[PBEsol+DMFT] Rh3Sn intermetallic [Pm-3m]: maximum long-time d-shell magnetic moment in the paramagnetic phase = 0.094 μ_B, largest instantaneous d-electron local moment = 1.232 μ_B, quasiparticle mass renormalisation = 1.183
[PBEsol+DMFT] Cu5Co7 intermetallic [P3m1]: maximum long-time d-shell magnetic moment in the paramagnetic phase = 0.921 μ_B, largest instantaneous d-electron local moment = 1.606 μ_B, quasiparticle mass renormalisation = 2.266